DFT (r2SCAN) run on Y2Co5B4 (Fmmm) finished: energy of formation = -0.5 eV per atom